According to r2SCAN with HSE06 band edges, antisite germanium on the calcium sublattice in olivine-type Ca$_2$GeO$_4$ (position 4a, x/a = 0, y/b = 0, z/c = 0) (remark: further charges may be stable) has a spectral width of the emission at T = 300 K (h⁺ capture, initial q = 0) of 0.71 eV.

According to r2SCAN with HSE06 band edges, tin replacing bismuth in rhombohedral BiScO$_3$ (#161) has a 300 K emission peak width (FWHM) for capture of a CBM electron by the 0 charge state of 0.65 eV.